Computed values

hexagonal ZnLi₂Si (space group #194) by r2SCAN meta-GGA -> permittivity at 633 nm (ε1) 15, permittivity at 633 nm (ε2) 4.8
Sc2SbS (space group Pnma) by r2SCAN meta-GGA -> permittivity at 633 nm (ε1) 5.9, permittivity at 633 nm (ε2) 8.2
hexagonal Sn₂Zn₃PtPd (space group #194) by r2SCAN meta-GGA -> permittivity at 633 nm (ε1) -8.8, permittivity at 633 nm (ε2) 18
tetragonal Ag₄PtCa₅ (space group #123) by r2SCAN meta-GGA -> permittivity at 633 nm (ε1) -11, permittivity at 633 nm (ε2) 9.5
TaCoGa5 (space group P4/mmm) by r2SCAN meta-GGA -> permittivity at 633 nm (ε1) 3.5, permittivity at 633 nm (ε2) 21
Sn2Te2Se (space group R-3m) by r2SCAN+rVV10 -> permittivity at 633 nm (ε1) 3.2, permittivity at 633 nm (ε2) 18
tetragonal In₄Ag₈Ba (space group #139) by r2SCAN meta-GGA -> permittivity at 633 nm (ε1) -16, permittivity at 633 nm (ε2) 13
Ta2IrS6 (space group C2/m) by r2SCAN+rVV10 -> permittivity at 633 nm (ε1) 10, permittivity at 633 nm (ε2) 4.3
tetragonal ZnAu₄Sc₃ (space group #123) by r2SCAN meta-GGA -> permittivity at 633 nm (ε1) -2.4, permittivity at 633 nm (ε2) 14
tetragonal GaPd₂La₅ (space group #140) by r2SCAN meta-GGA -> permittivity at 633 nm (ε1) -8.2, permittivity at 633 nm (ε2) 19
hexagonal Pt₈LaBaB₂ (space group #191) by r2SCAN meta-GGA -> permittivity at 633 nm (ε1) 1.8, permittivity at 633 nm (ε2) 21
orthorhombic NiZr₄N₂ (space group #63) by r2SCAN meta-GGA -> permittivity at 633 nm (ε1) 2.4, permittivity at 633 nm (ε2) 16
hexagonal Nb₂Hf₃Ge₃ (space group #193) by r2SCAN meta-GGA -> permittivity at 633 nm (ε1) 6.1, permittivity at 633 nm (ε2) 25
monoclinic Ca₇Si₃N₂ (space group #10) by r2SCAN meta-GGA -> permittivity at 633 nm (ε1) 9.5, permittivity at 633 nm (ε2) 5.7
hexagonal Ni₁₂Y₂P₇ (space group #174) by r2SCAN meta-GGA -> permittivity at 633 nm (ε1) -0.04, permittivity at 633 nm (ε2) 15
cubic FeNiSr₂O₆ (space group #225) by r2SCAN+U -> permittivity at 633 nm (ε1) 1.9, permittivity at 633 nm (ε2) 4.0
CaNi3P2 (space group C2/m) by r2SCAN meta-GGA -> permittivity at 633 nm (ε1) -2.2, permittivity at 633 nm (ε2) 12
Ca2Pd3ZnGa4 (space group P-4m2) by r2SCAN meta-GGA -> permittivity at 633 nm (ε1) -15, permittivity at 633 nm (ε2) 9.2
orthorhombic SnCo₂Sc₂ (space group #65) by r2SCAN meta-GGA -> permittivity at 633 nm (ε1) 3.2, permittivity at 633 nm (ε2) 20
Y2ZnGa (space group P4/mmm) by r2SCAN meta-GGA -> permittivity at 633 nm (ε1) -1.3, permittivity at 633 nm (ε2) 25
Fe6GaSi (space group P4/mmm) by r2SCAN meta-GGA -> permittivity at 633 nm (ε1) -12, permittivity at 633 nm (ε2) 30
tetragonal Pd₆NbMg (space group #123) by r2SCAN meta-GGA -> permittivity at 633 nm (ε1) 2.5, permittivity at 633 nm (ε2) 39
hexagonal Zr₆BP₂ (space group #189) by r2SCAN meta-GGA -> permittivity at 633 nm (ε1) 0.97, permittivity at 633 nm (ε2) 28
rhombohedral SnPd₂RuSc₄ (space group #166) by r2SCAN meta-GGA -> permittivity at 633 nm (ε1) 2.3, permittivity at 633 nm (ε2) 10